- Ca₂Si₂SrZn₂ in No. 166: MACE-MPA-0 (machine-learned potential) frequency of the lowest Γ-point optical mode (negative values denote imaginary frequencies) 57.42 cm^-1
- PtNiTe4 in P2/m: r²SCAN+D3(BJ) frequency of the lowest Γ-point optical mode (negative values denote imaginary frequencies) 73.84 cm^-1
- Ga₃TiZr₂ in No. 123: PBEsol frequency of the lowest Γ-point optical mode (negative values denote imaginary frequencies) 82.49 cm^-1
- CsAgAsCl6 in C2: PBEsol frequency of the lowest Γ-point optical mode (negative values denote imaginary frequencies) 25.54 cm^-1
- Ag₄Cd in No. 71, fixed Ag₄Zn cell: PET-MAD-S 1.6 (machine-learned potential) frequency of the lowest Γ-point optical mode (negative values denote imaginary frequencies) 61.94 cm^-1
- Cd3ZnS2Te2 in Pmm2: PET-MAD-S 1.6 (machine-learned potential) frequency of the lowest Γ-point optical mode (negative values denote imaginary frequencies) 30.67 cm^-1
- Sc2Rh4GaAl in P4/mmm: PBEsol frequency of the lowest Γ-point optical mode (negative values denote imaginary frequencies) 135.8 cm^-1
- Pb2HfGeN4 in Cm, on the lattice of Sn2HfGeN4: PBEsol frequency of the lowest Γ-point optical mode (negative values denote imaginary frequencies) 60.81 cm^-1
- GaNiTi in No. 189, (101̄0) in-plane biaxial strain of -1%: MACE-MPA-0 (machine-learned potential) frequency of the lowest Γ-point optical mode (negative values denote imaginary frequencies) 117.0 cm^-1
- Hf₂MnPt₄V in No. 65, fixed Mo₂MnVPt₄ cell: r2SCAN frequency of the lowest Γ-point optical mode (negative values denote imaginary frequencies) 85.79 cm^-1
- IrPTi in No. 216, P = 2 GPa: HSE06 frequency of the lowest Γ-point optical mode (negative values denote imaginary frequencies) 271.4 cm^-1
- rutile titanium dioxide in No. 136: PBEsol frequency of the lowest Γ-point optical mode (negative values denote imaginary frequencies) 65.36 cm^-1